First-principles data

Calculations on Re2V2TaHf [#44] with DFT-r2SCAN yield a net magnetic moment of 0.00 μB/formula unit.

Calculations on SnHf3N2 [#194] with DFT-r2SCAN yield a net magnetic moment of 0.00 μB/formula unit.

With DFT-PBEsol, we obtain for Mn3RuO8 [#6] (remark: not the ground state; doubtful) a net magnetic moment of 7.02 μB/formula unit.

With DFT-PBEsol, we obtain for Hf5Th3Sr2N10 [#12] a net magnetic moment of 0.00 μB/formula unit.

With DFT-r2SCAN, we obtain for CrIrK6F12 [#166] (remark: another spin order may be lower) a net magnetic moment of 3.0 μB/formula unit.

Calculations on AuCsSe [#63] with DFT-PBE yield a net magnetic moment of 0.00 μB/formula unit.

Calculations on Hf3UC4 [#12] with DFT-r2SCAN (remark: the magnetic order is undecided) yield a net magnetic moment of 0.00 μB/formula unit.

With r2SCAN+U, we obtain for NbFeO4 [#109] a net magnetic moment of 0.00 μB/formula unit.

Calculations on MnCdTe2 [#166] with RPBE yield a net magnetic moment of 0.00 μB/formula unit.

With DFT-r2SCAN, we obtain for YCa4Se5 [#166] a net magnetic moment of 0.00 μB/formula unit.

Calculations on V4Na2O11 [#12] with r2SCAN+rVV10 yield a net magnetic moment of 0.00 μB/formula unit.

Calculations on SnPtF8 [#15] with DFT-r2SCAN yield a net magnetic moment of 0.00 μB/formula unit.

Calculations on UMnSr2S5 [#36] with DFT-r2SCAN yield a net magnetic moment of 0.00 μB/formula unit.

Calculations on Sn5Rh6B2 [#189] with DFT-r2SCAN yield a net magnetic moment of 0.00 μB/formula unit.

With DFT-r2SCAN, we obtain for Hf9Mg4Li2N14 [#164] a net magnetic moment of 0.00 μB/formula unit.

Calculations on SrAuBi [P63/mmc] with DFT-r2SCAN yield a net magnetic moment of 0.00 μB/formula unit.

Calculations on MoAgF8 [#159] with r2SCAN+U yield a net magnetic moment of 0.00 μB/formula unit.

With r2SCAN+rVV10, we obtain for BaAsO2I [#40] a net magnetic moment of 0.00 μB/formula unit.

Calculations on ZnF2 [#225] with r2SCAN+U yield a net magnetic moment of 0.00 μB/formula unit.

Calculations on Pr2Pd2Ag [P4/mbm] with DFT-r2SCAN (remark: 4f moments left out) yield a net magnetic moment of 0.00 μB/formula unit.

Calculations on Na4BaI5 [P4/nmm] with DFT-r2SCAN yield a net magnetic moment of 1.0 μB/formula unit.

With rev-vdW-DF2, we obtain for tetragonal LaC2 [#139] a net magnetic moment of 0.00 μB/formula unit.

Calculations on Re7Zr2N14 [#40] with DFT-r2SCAN yield a net magnetic moment of 0.00 μB/formula unit.

Calculations on RuAsTe [#14] with r2SCANh yield a net magnetic moment of 0.00 μB/formula unit.

Calculations on Ni6WTa [#25] with DFT-r2SCAN yield a net magnetic moment of 0.00 μB/formula unit.

With r2SCAN+rVV10, we obtain for Hg5Se4S [R3m] a net magnetic moment of 0.00 μB/formula unit.

With PBEsol+SOC, we obtain for Ni2PdCoN [#123] (remark: not the ground state) a net magnetic moment of 0.00 μB/formula unit.

Calculations on Bi2TlNaSe4 [#166] with DFT-r2SCAN yield a net magnetic moment of 0.00 μB/formula unit.

With DFT-r2SCAN, we obtain for In5TlS6 [#11] a net magnetic moment of 0.00 μB/formula unit.

With DFT-r2SCAN, we obtain for Cr3CoN4 [#123] a net magnetic moment of 0.00 μB/formula unit.

With DFT-HSE06, we obtain for FeLaGe [#109] (remark: not the ground state) a net magnetic moment of 3.0 μB/formula unit.

Calculations on Sn3Cs4Br12 [#166] with r2SCAN+rVV10 yield a net magnetic moment of 0.00 μB/formula unit.